First-principles data

r²SCAN predicts that a neutral cobalt vacancy (V_{Co}) in MgCo6P4 in P-6m2 (site 3j at 0.54 0.46 0, Co-rich) has a unrelaxed formation energy of 1.24 eV and a change of net moment of -2.6 μB.

r²SCAN gives scheelite-type ZrGeO4 an electronic permittivity of 4.54, a lowest optical vibration at Γ of 169 cm⁻¹, a highest vibration at Γ, with the longitudinal shift of 824 cm⁻¹ and a mean frequency of the polar vibrations of 261 cm⁻¹.

r2SCAN shifted to the HSE06 gap gives Fr3OsO4 in I4/mmm a refractive index at long wavelengths of 1.99, an electronic permittivity of 3.94, a refractive index at 589 nm of 1.92, a birefringence at long wavelengths of 0.247, a birefringence at 589 nm of 0.279 and an onset of direct absorption at 1 per μm of 1.76 eV.

r²SCAN gives La2Pd3AuGa4 in P-4m2 a nearest neighbours (Pd–Ga) of 2.48 Å, a nearest neighbours (Au–Ga) of 2.58 Å and a nearest neighbours (La–Ga) of 3.35 Å.

r2SCAN+U+rVV10 predicts that CsMnICl6 in C2 has a quadrupole coupling size (Mn) of 21.1 MHz, a highest NQR line (Mn) of 6.32 MHz, a field gradient Vzz (I) of -133 ×10²¹ V/m², a field gradient's asymmetry (I) of 0.97, a quadrupole coupling size (I) of 2213 MHz and a highest NQR line (I) of 588 MHz.

r²SCAN predicts that a neutral phosphorus vacancy (V_{P}) in BaCu8P4 in I4/m (P-rich) has a formation energy of 1.90 eV.

r2SCAN+rVV10 gives GdSbTe3 in R3m an electron mass (in the ab plane) of 0.55 m_e and an electron mass (along c) of 1.1 m_e.

r2SCAN + SOC gives electron carriers in Ag2InF5 in Cmcm a Seebeck coefficient at 600 K (doping 1e+18 per cm³) of -501 μV/K, a Seebeck coefficient at 600 K (doping 1e+19 per cm³) of -305 μV/K and a Seebeck coefficient at 600 K (doping 1e+20 per cm³) of -130 μV/K.

r²SCAN predicts that LaVGe3 in P6_3/mmc has a nearest neighbours (Ge–Ge) of 2.56 Å, a nearest neighbours (V–Ge) of 2.58 Å and a nearest neighbours (La–Ge) of 3.15 Å.

r²SCAN predicts that La2RhPt7P in Amm2 has a field gradient Vzz (P) of 4.51 ×10²¹ V/m² and a field gradient's asymmetry (P) of 0.74.

r2SCAN+rVV10 gives rhombohedral Al2O3 (01-12) with a rhombohedral Ga2O3 (01-12) overlayer, fit 2 a work of separation of 4.04 J/m², a shortest distance across of 1.86 Å and an interface dipole of 0.201 eV.

DFT-LDA gives milotaite (PdSbSe) a bulk modulus of 109 GPa.

r2SCAN+rVV10 gives Sb11S18 in P1 a bulk modulus of 18 GPa.

r2SCAN + SOC predicts that holes in YAs3O9 in Cc (remark: The holes are so heavy that they may hop rather than move in bands, which the calculation assumes) has a Seebeck coefficient at 900 K (doping 1e+18 per cm³) of 801 μV/K, a Seebeck coefficient at 900 K (doping 1e+19 per cm³) of 603 μV/K, a Seebeck coefficient at 900 K (doping 1e+20 per cm³) of 404 μV/K and a Seebeck coefficient at 900 K (doping 1e+21 per cm³) of 205 μV/K.

r²SCAN gives HfRh5Zn4 in P4/mmm a volume of 14.1 Å³/atom.

Experimentally, ZnIn2Te4 (I-4) has a density of 5.83 g/cm³ (defect chalcopyrite). derived from the RPA on the volume (on r2SCAN's orbitals) predicts that defect chalcopyrite ZnIn2Te4 has a density by the RPA of 5.73 g/cm³.